Calculations on In2AlGa3P6 (Cm) with r2SCAN yield a volume of the conventional unit cell of 532.1 Å³, a number of atoms in the cell of 24 and a volume per atom of 22.17 Å³.
With PBEsol, we obtain for the Pt-Co-In compound Pt₂Co₃In₃ (P-62m) a volume of the conventional unit cell (Z = 1) of 129.2 Å³.
Calculations on LuMnO3 (P63cm) with optB88-vdW yield a volume of the conventional unit cell (30 atoms) of 360.0 Å³.
Calculations on the Ba-Ti-Bi compound BaTiBi₂ (Cmcm) with AM05 yield a volume of the conventional unit cell (16 atoms) of 528.4 Å³.
With PBE, we obtain for the calcium aluminum germanide CaAlGe (P-6m2) a volume of the conventional unit cell (Z = 1) of 69.39 Å³.
With HSE06, we obtain for Ca₂GeSiN₄ (I-4) a volume of the conventional unit cell of 200.8 Å³, a number of formula units Z of 2 and a volume per atom of 12.55 Å³.
With MACE-MPA-0 (machine-learned potential), we obtain for Nb₃As₃IBr₂ (Cm) a volume of the conventional unit cell (18 atoms) of 490.3 Å³ and a volume per atom of 27.24 Å³.
Calculations on SnY₄GeSe₂ (I-4m2) with r2SCAN+rVV10 yield a volume of the conventional unit cell of 413.3 Å³ and a number of atoms in the cell of 16.
With r2SCAN, we obtain for Rh7Ge (Fm-3m) a volume of the conventional unit cell of 440.3 Å³, a number of formula units Z of 4 and a volume per atom of 13.76 Å³.
Calculations on AlGa2 (I4/mmm) with r2SCAN+SOC yield a volume of the conventional unit cell (6 atoms) of 101.8 Å³.
With r2SCAN, we obtain for the rubidium sodium telluride RbNaTe (P4/nmm) a volume of the conventional unit cell (Z = 2) of 225.1 Å³ and a volume per atom of 37.52 Å³.
Calculations on TiZr₃S₄Se₄ (Cm) with r2SCAN+D3(BJ) yield a volume of the conventional unit cell of 564.7 Å³ and a number of atoms in the cell of 24.
With MACE-MPA-0 (machine-learned potential), we obtain for Hf2TiNi4Ge4 (Immm) a volume of the conventional unit cell of 323.0 Å³ and a number of atoms in the cell of 22.
With MEAM (force field), we obtain for the Mn-Fe-Ni compound MnFeNi₆ (P4/mmm) a volume of the conventional unit cell (Z = 1) of 90.18 Å³.
With r2SCAN, we obtain for the barium oxide Ba₄O₃ (P-43m) a volume of the conventional unit cell (Z = 1) of 222.4 Å³.
Calculations on NbCo3C4 (Pm-3m) with r2SCAN yield a volume of the conventional unit cell of 71.66 Å³ and a number of atoms in the cell of 8.
Calculations on monoclinic Ga2S3 (Cc) with PBEsol yield a volume of the conventional unit cell (20 atoms) of 426.8 Å³.
With LDA, we obtain for Zn₂Cd₄SeS₃Te₂ (C2) a volume of the conventional unit cell (Z = 2) of 613.5 Å³.
With HSE06+D3, we obtain for BeAu2SiTe4 (I-4) a volume of the conventional unit cell of 415.4 Å³, a number of formula units Z of 2 and a volume per atom of 25.96 Å³.
With PET-OMat-S (machine-learned potential), we obtain for Fe₂SbAsS₂ (P2₁) a volume of the conventional unit cell of 187.0 Å³ and a number of atoms in the cell of 12.
Calculations on D019 Fe₃Ge with HSE06 yield a volume of the conventional unit cell of 105.2 Å³, a number of formula units Z of 2 and a volume per atom of 13.15 Å³.
With Tersoff (force field), we obtain for β-BeO a volume of the conventional unit cell of 63.47 Å³ and a number of atoms in the cell of 8.
With LDA, we obtain for the palladium nickel silicide PdNiSi (F-43m) a volume of the conventional unit cell of 164.5 Å³ and a number of atoms in the cell of 12.
With PBE, we obtain for the iron titanium oxide Fe₂TiO₄ (Imma) a volume of the conventional unit cell (28 atoms) of 302.7 Å³.
Calculations on Sn₂SrTeS₂ (C2) with PBEsol yield a volume of the conventional unit cell of 330.1 Å³ and a number of formula units Z of 2.
Calculations on SrAs₂O₄ (C2) with r2SCAN+rVV10 yield a volume of the conventional unit cell of 491.4 Å³ and a number of atoms in the cell of 28.
Calculations on the Pt-In compound Pt₇In (Fm-3m) with revTPSS yield a volume of the conventional unit cell of 494.4 Å³ and a number of atoms in the cell of 32.
With PBE+D3(BJ), we obtain for GaSBr (Pmmn) a volume of the conventional unit cell (6 atoms) of 137.2 Å³ and a volume per atom of 22.87 Å³.
With PBEsol, we obtain for the Y-Pt-In-Ga compound Y₂Pt₄InGa (P-3m1) a volume of the conventional unit cell of 152.2 Å³ and a number of formula units Z of 1.
Calculations on Zn₅CdOTe₅ (P3m1) with r2SCAN+D3(BJ) yield a volume of the conventional unit cell of 315.6 Å³ and a number of atoms in the cell of 12.
With optB86b-vdW, we obtain for the terbium gallium iodide TbGaI (P-3m1) a volume of the conventional unit cell (Z = 2) of 171.7 Å³.
Calculations on the strontium gold zinc germanide SrAuZn₂Ge (I4mm) with PET-OMat-S (machine-learned potential) yield a volume of the conventional unit cell (10 atoms) of 212.5 Å³.